Calculated properties

* ZrNiIrSn (F-43m): r²SCAN formation energy relative to the convex hull 135 meV/atom, crystal binding energy relative to isolated atoms 5.73 eV/atom, density of states at the Fermi level 0.72 per eV per atom, Sommerfeld constant without mass enhancement 6.84 mJ/(mol K²), density 11.56 g/cm³, formation energy with SOC -0.541 eV/atom
* CrFe$_2$Pd$_6$ (No. 69): r²SCAN formation energy relative to the convex hull 0.0 meV/atom, crystal binding energy relative to isolated atoms 4.33 eV/atom, density of states at the Fermi level 0.60 per eV per atom, Sommerfeld constant without mass enhancement 12.78 mJ/(mol K²), density 10.32 g/cm³